Calculated properties

Formula	Symmetry	System	Theory	Remark	Result
Y2AuGa8	P4/mmm	-	r²SCAN	-	number of electrons in occupied 4p states per Ga atom 2.0; centre of gravity of the occupied Ga 4p states with respect to the Fermi energy -3.65 eV
Cl_i at the Si$_{0.5}$Ge$_{0.5}$/Si(110) heterointerface	-	1.19 × 10¹⁴ atoms per square centimeter	HSE06	the alloy is an ordered stand-in	interstitial energy in the silicon interior with respect to the main interface site 0.19 eV; energy change on moving from the main interface site to an interstitial site in the interface 0.00 eV; interstitial energy in the Si$_{0.5}$Ge$_{0.5}$ interior with respect to the main interface site -0.03 eV
PdN$_2$F$_3$	C2/m	-	r2SCAN+rVV10 shifted to the HSE06 gap	-	calculated E$_{onset}$ − E$_g$ 0.53 eV; direct-transition absorption onset at α = 10 × 10⁴ cm⁻¹ 2.74 eV; coefficient of direct absorption for 589 nm light 0.00 per μm; ideal PCE at 0.5 μm absorber thickness (direct transitions only) 7.3 %
Al$_7$Ba$_2$Ge	P$\bar{4}$m2	-	r²SCAN	-	magnitude of e²qQ/h at the Ge site 51.2 MHz; Ge NQR frequency ν$_{NQR}$ (highest line) 8.53 MHz
Cu5Si2S7	C2	-	r²SCAN	-	electronic DOS at the Fermi energy 0.52 per eV per atom
Nb2MnIn	P4/mmm	-0.5% biaxial strain in the (001) plane	r²SCAN	-	average DOS within approximately ±0.2 eV of the Fermi level 0.671 states/eV per atom; average electron speed at the Fermi level 4.015 10⁵ m/s; E(ε) − E(0) 1.012 meV/atom; avg. in-plane stress (+ = tension) -1.740 GPa
Fm$\bar{3}$m BaTe(100) with a Fm$\bar{3}$m Th(100) overlayer	-	-	r2SCAN+rVV10	this method failed a lab check: work of separation	interfacial work of separation 0.89 J m-2
Zn$_2$Si$_2$AsP$_3$	C2	-	r²SCAN	-	1D u$_{rms}$(Zn) at 298 K 0.094 Å; 1D u$_{rms}$(Si) at 298 K 0.077 Å; 1D u$_{rms}$(As) at 298 K 0.079 Å; 1D u$_{rms}$(P) at 298 K 0.079 Å
N$_2$H$_8$NaInF$_6$	Fm$\bar{3}$m	-	r2SCAN shifted to the HSE06 gap	-	static index of refraction (electronic only) 1.45; ion-clamped dielectric constant 2.09; refractive index at 589 nm 1.45; Abbe coefficient 91; direct-transition absorption onset at α = 1 × 10⁴ cm⁻¹ 7.89 eV; calculated E$_{onset}$ − E$_g$ 0.31 eV
CrCdLi$_2$Cl$_6$	P1	-	r2SCAN+U	-	conduction-band effective mass 6.50 m0
Ni$_4$TiZrTe$_6$	Pm	-	rev-vdW-DF2	-	formation energy from the elements -0.5 eV atom⁻¹
AuSrAs	P$\bar{6}$m2	under biaxial strain of -2.4% in the (0001) plane	HSE03+SOC	-	calculated band-gap energy 0.0 eV